Calculated properties

formula; space group; case; theory; result
Sn2GeSi; P-4m2; +2% uniaxial strain along [001]; r2SCAN meta-GGA; "energy relative to the unstrained cell 2.465 meV/atom; uniaxial stress, positive in tension 1.516 GPa"
YBi2Cu2O4Se2; I4/mmm, tetragonal; -; r2SCAN+rVV10; "density 7.80 g/cm³; energy above competing phases -64 meV/atom; cohesive energy 4.72 eV/atom; states at Fermi level 0.20 per eV per atom"